{"compound": "(NO2)IrF6", "space_group": "Cmmm, #65", "method": "r²SCAN+rVV10", "E_f [eV atom⁻¹]": -1.27}
{"compound": "PuGa2", "space_group": "P6/mmm", "method": "DFT (r2SCAN)", "magnetic moment at the Pu site [μB]": 5.09}
{"compound": "Mg4SiGeSe8", "space_group": "F-43m", "method": "hybrid DFT (HSE06)", "E_f [eV atom⁻¹]": -0.87}
{"compound": "ScCoGe2", "space_group": "Pbam, #55", "method": "DFT (r2SCAN)", "E_f [eV atom⁻¹]": -0.52}
{"compound": "BaY4Si5O17", "space_group": "P21/m", "system": "K on Ba's site", "method": "r²SCAN with HSE06 band edges", "remark": "further charges may be stable", "emission FWHM at room temperature for electron capture in charge state 0 [eV]": 0.80}
{"compound": "Zn2Y2Cu2As3P", "space_group": "Cm", "method": "WC", "remark": "doubtful: it includes the strain energy of another functional's geometry", "E_f [eV atom⁻¹]": -0.71}
{"compound": "LuSbI6", "space_group": "C2, #5", "system": "isolated sheet, 3 layers", "method": "optB88-vdW", "theoretical VBM–CBM gap [eV]": 2.56}
{"compound": "Ca2BiSnO6", "space_group": "R3, #146", "method": "DFT (r2SCAN)", "volume per atom [A^3/atom]": 13.9}